Computed values

Crystal  Symmetry  Theory  Hole effective mass in the Fröhlich model [m_0]  Frohlich mass (electron) [m_0]
2H-MoS2  P63/mmc  r2SCAN  0.75  0.66
GaAlN2  #26  r2SCAN  2.1  0.26
YTaO4 (yttrium tantalate)  #14  r2SCAN  3.2  2.0